First-principles data

ZrCo3B (Pm-3m), on the lattice of ZrRh3B / GAM / lowest zone-centre optic mode frequency (negative when imaginary): 99.43 cm^-1